Calculated properties

With r²SCAN, we obtain for intermetallic Er2Cu2In in P4/mbm a D(EF) of 0.76 per eV per atom.
Calculations on MgHf3Ni8 in R3m with r²SCAN yield a D(EF) of 0.54 per eV per atom.
Calculations on the calcium rhodium silicide Ca3Rh2Si2 in Pbcm with r²SCAN yield a D(EF) of 0.35 per eV per atom.
Calculations on intermetallic Ba2CaPd4Bi3 in P-4m2 with r2SCAN+rVV10 yield a D(EF) of 0.48 per eV per atom.
Calculations on Hf5Co4 in C2/m with r²SCAN yield a D(EF) of 0.76 per eV per atom.
Calculations on La6SiP2Se3 in C2/m with r2SCAN+rVV10 yield a D(EF) of 0.34 per eV per atom.
With r2SCAN+rVV10, we obtain for PuBrCl in P3m1 a D(EF) of 0.46 per eV per atom.
Calculations on the lanthanum nickel palladium carbide La2NiPdC in P4/mmm with r²SCAN yield a D(EF) of 0.44 per eV per atom.
With r²SCAN, we obtain for ordered W0.625Mo0.375 in P4/mmm a D(EF) of 0.45 per eV per atom.
Calculations on CaAuAl in P4/nmm with r²SCAN yield a D(EF) of 0.48 per eV per atom.
With r²SCAN, we obtain for FeCo4Al in C2/m a D(EF) of 0.73 per eV per atom.
With r²SCAN, we obtain for TbCuSb2 in P4/nmm a D(EF) of 0.30 per eV per atom.
With r²SCAN, we obtain for intermetallic Sc12Ni6Au in Im-3 a D(EF) of 0.92 per eV per atom.
With r²SCAN, we obtain for intermetallic Sr2Pt7Al12 in P-6 a D(EF) of 0.34 per eV per atom.
Calculations on intermetallic HfGaAl in Imma with r²SCAN yield a D(EF) of 0.21 per eV per atom.
With r²SCAN, we obtain for the hafnium ruthenium aluminum boride Hf2Ru5AlB2 in P4/mbm a D(EF) of 0.55 per eV per atom.
With r²SCAN, we obtain for intermetallic RhZn3 in P63/mmc a D(EF) of 0.36 per eV per atom.
Calculations on BaGaAsF in P4/nmm with r²SCAN yield a D(EF) of 0.16 per eV per atom.
With r2SCAN+rVV10, we obtain for PdAuTe4 in C2/m a D(EF) of 0.42 per eV per atom.
Calculations on intermetallic CaMgCu2Ga2 in P-3m1 with r²SCAN yield a D(EF) of 0.34 per eV per atom.
With r2SCAN+rVV10, we obtain for GaGeSb in R-3m a D(EF) of 0.061 per eV per atom.
With r²SCAN, we obtain for the magnesium ruthenium iridium antimonide MgRuIrSb in F-43m a D(EF) of 0.29 per eV per atom.
With r²SCAN, we obtain for intermetallic Sc3Sn7 in Cmmm a D(EF) of 0.37 per eV per atom.
With r²SCAN, we obtain for intermetallic Sc3Au2Sn in Cmmm a D(EF) of 0.64 per eV per atom.